Computed values

| crystal | case | method | remark | binding energy (positive if they attract) (La_Hf(0) + Y_Hf(0) → La_Hf–Y_Hf(0)) [eV] |
|---|---|---|---|---|
| monoclinic hafnium oxide | Y dopant on a Hf site neighboring a La dopant on a Hf site (Y$_\text{Hf}$–La$_\text{Hf}$) | HSE06 hybrid DFT | the host may rearrange around La_Hf–Y_Hf(0) | 0.96 |